We ran PBE on LuTa2O5N (C2, monoclinic) and found that its cell volume V is 465.8 Å³ and its number of formula units Z is 4.